DFT results

| compound | space group | system | functional | remark | result |
|---|---|---|---|---|---|
| SrIn2P2 | P6_3/mmc | CB electrons | r²SCAN + SOC | The undoped crystal's own electrons and holes change the coefficient by 10 μV/K or more up to 10¹⁸ per cm³ at 900 K, and the second set's often at heavier doping and lower temperature too. Those values hang on the gap, and on giving electrons and holes the same relaxation time. r2SCAN usually makes a gap too narrow. HSE06 gives these bands a gap of 1.03 eV | S at carrier concentration 1e+18 cm⁻³ and T = 300 K -228 μV K⁻¹; S at carrier concentration 1e+19 cm⁻³ and T = 300 K -118 μV K⁻¹; S at carrier concentration 1e+20 cm⁻³ and T = 300 K -148 μV K⁻¹; S at carrier concentration 1e+21 cm⁻³ and T = 300 K -52 μV K⁻¹ |
| Na2MnSe2S | C2/m | - | r²SCAN shifted to the HSE06 gap | - | calculated absorption onset energy minus bandgap 0.23 eV; energy at which direct absorption first reaches 10 per micrometre 1.35 eV; 589 nm absorption coefficient due to k-conserving transitions 27 per μm; ideal solar cell efficiency η (thickness L = 0.5 μm, direct absorption) 24.2 % |
| RuCo3GeSi3 | R3 | -3% biaxial strain in the (0001) plane, other dimensions held | PET-OMat-S (machine-learned potential) | - | strain energy Es 32.66 meV per atom; average in-plane normal stress (+ tensile, − compressive) -15.88 GPa |
| thortveitite-type Sc2Ge2O7 | C2/m | (110) surface | G0W0 from r²SCAN, with the vacuum from r²SCAN | - | IP (G0W0, most stable surface) 9.44 eV; EA (G0W0, most stable surface) 2.28 eV |
| BaSe2Te | Cc | - | EV93 | doubtful | hole effective mass (harmonic mean over directions) 0.621 m_e |
| wurtzite CdS | P63mc | electrons | r²SCAN + SOC | - | S at carrier concentration 1e+18 cm⁻³ and T = 900 K -410 μV K⁻¹; S at carrier concentration 1e+19 cm⁻³ and T = 900 K -221 μV K⁻¹; S at carrier concentration 1e+20 cm⁻³ and T = 900 K -79 μV K⁻¹ |
| SnTe2 | I-42d | - | r²SCAN+rVV10 | - | atomic volume 38 Å^3/atom |
| YPd2Ge | Pnma | - | r²SCAN | - | principal component of the electric field gradient at the yttrium site -3.77 ×10²¹ V/m²; yttrium electric field gradient (EFG) asymmetry parameter 0.98; principal component of the electric field gradient at the palladium site -5.53 ×10²¹ V/m²; palladium electric field gradient (EFG) asymmetry parameter 0.51; magnitude of e²qQ/h at the Pd site 88.2 MHz; maximum palladium nuclear quadrupole resonance (NQR) frequency 25.3 MHz |
| Ba3Mn2RuO9 | C2/m | - | r²SCAN+U | - | compression modulus 107 GPa |
| V5S8 | C2/m | Cl(V) defect (site 3 of 3), 1 in 10 | r²SCAN | - | a 11.09 Å; lattice parameter b 7.007 Å; cell parameter along the c axis 8.032 Å; average distance from the impurity site to the 6 nearest atoms 2.851 Å; volumetric strain based on volume per atom 5.595 % |
| La6Ir2PtAu3 | C2/m | - | r²SCAN | - | elastic constant C46 10.7 GPa |
| Mg2Sn2As3P | C2 | - | r²SCAN and r²SCAN+rVV10 | signs depend on the cell's orientation | optical-phonon contribution to the Pockels tensor element r61 0.74 pm/V; optical-phonon contribution to the Pockels tensor element r43 -0.56 pm/V; optical-phonon contribution to the Pockels tensor element r12 0.72 pm/V; optical-phonon contribution to the Pockels tensor element r32 -0.57 pm/V; optical-phonon contribution to the Pockels tensor element r41 -0.44 pm/V; optical-phonon contribution to the Pockels tensor element r63 -0.32 pm/V |
| MgPb4S5 | C2/m | Al(Pb) defect (site 1 of 2), 1 in 12 | r²SCAN | - | a 7.041 Å; lattice parameter b 4.000 Å; cell parameter along the c axis 17.25 Å; average distance from the impurity site to the 6 nearest atoms 2.494 Å; volumetric strain based on volume per atom -2.913 % |
| Dy(H2PO2)3 | C2/m | - | r²SCAN+rVV10 | - | electron effective mass along b 1.1 m_e; me* at 4° from c 1.3 m_e; effective electron mass at 4° to the a* axis 5.2 m_e |
| Pd2Ni4ZnCd5 | I4/mmm | at 1.5 GPa | GGA-PBEsol | - | softest optical mode frequency at q = 0 (negative if unstable) 76.24 cm⁻¹ |
| In3AlAs4 | P-43m | H(i) defect, in the growth that favours it most | r²SCAN+rVV10 with HSE06 band edges | - | E_f(q = +1, EF = E_VBM) 1.17 eV; E_f(q = -1, EF = E_VBM) 2.78 eV |